DFT results

At the DFT (PBEsol) level, CaSrNI [R3m] shows a unit cell volume (hexagonal axes) of 288.8 Å³ and a number of formula units Z of 3.

At the DFT (PBEsol) level, Ti3ZrO8 [Immm] shows a unit cell volume (24 atoms) of 262.5 Å³ and a volume per atom of 10.94 Å³.

At the DFT (r2SCAN) level, Ga4La [I4/mmm] shows a cell volume V (Z = 2) of 204.4 Å³.

According to PET-OMAD-S (machine-learned potential), vanadium pentoxide (V2O5) [P2_1/c] has a unit-cell volume (Z = 2) of 195.8 Å³ and a volume per atom of 13.99 Å³.

According to DFT (r2SCAN), GaBe2Ta3C [Fd-3m] has a unit cell volume of 1467 Å³, a number of atoms in the cell of 112 and a volume per atom of 13.10 Å³.

At the sX-LDA level, Al3InP3Sb [P3m1] shows a volume of the unit cell of 184.7 Å³ and a number of formula units Z of 1.

At the SevenNet-0 (machine-learned potential) level, Ni3Co3Fe [P6_3/m] shows a unit cell volume (Z = 2) of 152.8 Å³.

At the DFT (PBE) level, NbCrZrN3 [Imm2] shows a cell volume of 130.1 Å³ and a number of atoms in the cell of 12.

At the DFT (PBEsol) level, SnGeS3Se [P1] shows a cell volume V of 157.6 Å³ and a number of atoms in the cell of 6.

At the DFT (r2SCAN) level, AlKSeS [P1] shows a cell volume V of 455.2 Å³ and a number of atoms in the cell of 16.

According to r²SCAN+rVV10, K2BaMo2O8 [R-3m] has a unit-cell volume (hexagonal axes) of 649.7 Å³ and a number of formula units Z of 3.

According to DFT-LDA, Cd6Se5Te [Cm] has a cell volume V of 678.0 Å³ and a number of formula units Z of 2.

At the PBE+D3(BJ) level, 2H-tin disulfide shows a unit-cell volume (Z = 1) of 67.55 Å³.

At the DFT (PBEsol) level, AlGaIn2Se6 [P-6m2] shows a unit cell volume (10 atoms) of 242.9 Å³.

According to hybrid DFT (HSE06), Pu2Pt2Ga [P4/mbm] (remark: not the ground state) has a volume of the conventional unit cell (Z = 2) of 222.3 Å³.

According to DFT (PBE), Cs5LiS6 [Amm2] has a unit cell volume (24 atoms) of 980.8 Å³.

According to MACE-MPA-0 (machine-learned potential), FePt3 [P4/mmm] has a unit cell volume (4 atoms) of 59.82 Å³.

According to PET-OMAD-S (machine-learned potential), PbGe3 [P3m1] has a cell volume V (Z = 1) of 108.7 Å³ and a volume per atom of 27.18 Å³.

According to DFT (r2SCAN), Ni2CuBe2 [I4mm] has a volume of the unit cell of 92.60 Å³ and a number of formula units Z of 2.

At the PET-OMat-S (machine-learned potential) level, Al4AsP3 [P63mc] shows a unit cell volume of 343.9 Å³ and a number of atoms in the cell of 16.

At the MS2 level, Ga2Al4AsP5 [P1] shows a cell volume of 251.6 Å³ and a number of formula units Z of 1.

According to r²SCAN+rVV10, Zn3Rb4F10 [I4/mmm] has a unit cell volume of 501.2 Å³, a number of atoms in the cell of 34 and a volume per atom of 14.74 Å³.

According to MACE-MPA-0 (machine-learned potential), YbCoIn5 [P4/mmm] has a volume of the unit cell (Z = 1) of 160.8 Å³.

According to DFT-LDA, HgSnMgPbTe4 [P2/m] has a unit cell volume (Z = 1) of 230.1 Å³ and a volume per atom of 28.76 Å³.

According to DFT (PBE), lithium tetrafluoroborate (LiBF4) [I4_1/amd] has a unit cell volume of 259.7 Å³ and a number of atoms in the cell of 24.

According to DFT (PBEsol), rock-salt ScSe [Fm-3m] has a unit cell volume (8 atoms) of 157.6 Å³.

According to vdW-DF-cx, ZnTl2 [I4/mcm] has a cell volume V of 289.9 Å³, a number of formula units Z of 4 and a volume per atom of 24.16 Å³.

At the DFT (PBEsol) level, Ga2In2As3Sb [P3m1] shows a cell volume V of 215.6 Å³ and a number of atoms in the cell of 8.

At the rVV10 level, Te3Se5O18 [R3] shows a conventional cell volume (hexagonal axes) of 1050 Å³ and a number of atoms in the cell of 78.

At the DFT (r2SCAN) level, IrCu2Sr2O5 [P-1] shows a unit cell volume of 527.6 Å³ and a number of formula units Z of 4.

At the PET-OMat-S (machine-learned potential) level, Al5RhCo2Ir2 [C2/m] shows a unit cell volume of 258.5 Å³ and a number of formula units Z of 2.

According to DFT (PBE), α-GeTe [R3m] has a volume of the unit cell (hexagonal axes) of 167.2 Å³, a number of formula units Z of 3 and a volume per atom of 27.86 Å³.